lithium rhenium nitride LiReN2 in No. 194
functional: r2SCAN+rVV10
crystallographic density Dx: 10.13 g/cc
atomization energy per atom: 5.51 eV per atom

Na3NbSbO2(PO4)3 in No. 9
functional: BEEF-vdW
E_f: -2.14 eV per atom